DFT results

Q: What does r2SCAN meta-GGA give for garnet-type Li3Nd3W2O12?
A: The conduction-band effective mass is 1.50 m0.

Task: estimate the r2SCAN+rVV10 result for ordered La3SiTe1.5Se0.5 in C2/m, no. 12.
Answer: imaginary part of the interband dielectric function at 0.5 eV 5.5, imaginary part of the interband dielectric function at 0.75 eV 2.7, imaginary part of the interband dielectric function at 1 eV 3.4, imaginary part of the interband dielectric function at 1.25 eV 7.5, imaginary part of the interband dielectric function at 1.5 eV 8.3 and imaginary part of the interband dielectric function at 2 eV 6.3

Task: estimate the r2SCAN meta-GGA result for La2Ni3AuAs4 in P-4m2, no. 115.
Answer: centroid of the occupied Au 5d PDOS (EF = 0) -5.53 eV, As 4s orbital occupancy per atom 1.6, centroid of the occupied As 4s PDOS (EF = 0) -11.73 eV, As 4p orbital occupancy per atom 3.7 and centroid of the occupied As 4p PDOS (EF = 0) -4.10 eV

Q: What does r2SCAN meta-GGA give for LiFeSn2O6 in R3, no. 146 (remark: not the ground state)?
A: The lowest zone-centre optic mode frequency (negative when imaginary) is 148.3 cm⁻¹.

Q: What does r2SCAN meta-GGA give for the (130) surface of KNd2CuS4 in Cmcm (ending in half a plane of Cu over K) (remark: 4f levels left out)?
A: The scalar surface stress ½ Tr f (positive if tensile) is 0.7 N/m.

Task: estimate the r2SCAN+rVV10 result for C9H12O3S in P2_1, no. 4.
Answer: ratio of bulk to shear moduli (K/G) 2.01, vl 3.89 km s⁻¹, transverse sound velocity 2.12 km s⁻¹, average elastic wave velocity vm 2.37 km s⁻¹, Debye temperature θD 337 K and minimum lattice thermal conductivity κ_min 1.0 W/(m K)

Q: What does r2SCAN+rVV10 give for InZrBr5 in C2/c, no. 15?
A: The electric field gradient Vzz at In is -3.70 ×10²¹ V/m², the asymmetry parameter η of the In EFG tensor is 0.85, the unsigned quadrupole coupling constant (QCC) of In is 69.1 MHz, the highest In NQR frequency is 10.8 MHz, the electric field gradient Vzz at Zr is 14.9 ×10²¹ V/m² and the asymmetry parameter η of the Zr EFG tensor is 0.34.

Task: estimate the r2SCAN meta-GGA result for Ca8CoSi8F48 in P1, no. 1.
Answer: formation energy -3.64 eV per atom